Calculated properties

With PET-MAD-S 1.6 (machine-learned potential), we obtain for ordered In0.5Ga0.25Al0.25Sb (space group No. 160) a cell volume (hexagonal axes) of 769.7 Å³ and a number of atoms in the cell of 24.